Calculated properties

Task: estimate the DFT-r2SCAN result for FeInUS$_{3}$ (Cmcm, no. 63).
Answer: energy above hull (E$_{hull}$) 93 meV/atom, cohesive energy E$_{c}$ 4.62 eV per atom, Fermi-level density of states 0.43 per eV per atom, γ$_{bare}$ 6.06 mJ/(mol K²), density ρ 5.82 g/cm3 and formation energy per atom including spin-orbit coupling -1.054 eV per atom

Task: estimate the PBEsol+DMFT result for Ta$_{2}$VWN$_{4}$ (P3m1, no. 156) (-3.6% biaxial strain in the (0001) plane, other dimensions held).
Answer: electronic specific heat coefficient 4.488 mJ/(mol K²)

Task: estimate the PBEsol+DMFT result for La$_{3}$PdAl$_{3}$Si$_{2}$ (P-62m, no. 189).
Answer: electronic specific heat coefficient 8.559 mJ/(mol K²)

Task: estimate the PBEsol+DMFT result for Heusler Ni$_{2}$CuSb.
Answer: electronic specific heat coefficient 5.384 mJ/(mol K²)